HSE06 hybrid DFT predicts that the point defect Nb_Hf in Cs2HfF6 (P-3m1, trigonal) has a (+/0) level relative to the valence band maximum of 5.33 eV, a (+/0) level's depth below the conduction band minimum of 4.25 eV, a (0/-) level relative to the valence band maximum of 7.48 eV, a (0/-) level's depth below the conduction band minimum of 2.10 eV, a (-/2-) level relative to the valence band maximum of 9.17 eV and a (-/2-) level's depth below the conduction band minimum of 0.41 eV.